Computed values

## copper monoxide in #129
DFT (LDA) results
cell volume: 43.74 Å³
number of formula units Z: 2

## Ir2Pb in #62
r2SCAN+SOC results
unit-cell volume (12 atoms): 208.3 Å³

## Fe5Si3O12 in #9
DFT-r2SCAN results
cell volume V (160 atoms): 1603 Å³

## PtAsS in P213
DFT-PBEsol results
volume of the unit cell: 209.5 Å³
number of formula units Z: 4

## ZnSnNAs in #160
DFT-PBEsol results
unit cell volume (hexagonal axes, 12 atoms): 224.8 Å³

## Ta4Fe2N in #227
DFT-r2SCAN results
volume of the conventional unit cell (112 atoms): 1571 Å³

## Al4PN3 in #215
revPBE+D3(BJ) results
volume of the conventional unit cell (Z = 1): 98.38 Å³

## Lu3Ni2Au in #123
DFT-r2SCAN results
volume of the conventional unit cell: 113.9 Å³
number of formula units Z: 1

## CsCl-type iron monoaluminide
DFT (LDA) results
unit-cell volume: 22.31 Å³
number of atoms in the cell: 2

## YPb2 in #63
MACE-MPA-0 (machine-learned potential) results
unit cell volume: 348.8 Å³
number of formula units Z: 4

## Na2Zr7N10 in C2/m
DFT-r2SCAN results
cell volume: 511.5 Å³
number of atoms in the cell: 38

## Sn2Si3 in #8
HSE12s results
cell volume V (20 atoms): 503.4 Å³
volume per atom: 25.17 Å³

## Cu2InAlO4 in #58
DFT-PBE results
unit cell volume: 195.0 Å³
number of atoms in the cell: 16

## Sc3YIn2Ga3N9 in #157
SevenNet-0 (machine-learned potential) results
conventional cell volume: 210.6 Å³
number of atoms in the cell: 18

## SrBi2O4 in #12
HSE06+D3 results
conventional cell volume (Z = 4): 529.9 Å³

## TaC2O6 in #81
r2SCAN+rVV10 results
volume of the unit cell (36 atoms): 467.3 Å³
volume per atom: 12.98 Å³

## Ga2PSb in Pmn21
DFT-PBE results
cell volume: 200.7 Å³
number of formula units Z: 2
volume per atom: 25.08 Å³

## MgAg5Ga in P4/mmm
DFT-r2SCAN results
cell volume: 127.2 Å³
number of atoms in the cell: 7
volume per atom: 18.17 Å³

## Sm2RhPd3In2 in #224
DFT-PBE results
unit-cell volume: 321.4 Å³
number of formula units Z: 2

## Ti3InN in #221
SevenNet-l3i5 (machine-learned potential) results
unit-cell volume (Z = 1): 74.21 Å³

## Li2Mg5Ga4Te12 in #7
DFT-r2SCAN results
volume of the unit cell: 1483 Å³
number of atoms in the cell: 46

## CdSc2SnO6 in P-6m2
SevenNet-l3i5 (machine-learned potential) results
unit cell volume (Z = 1): 136.1 Å³

## SrW2O6 in #12
DFT-PBEsol results
unit cell volume (18 atoms): 249.4 Å³
volume per atom: 13.86 Å³

## Ni6InBi in #25
DFT-PBE results
cell volume V (Z = 1): 108.6 Å³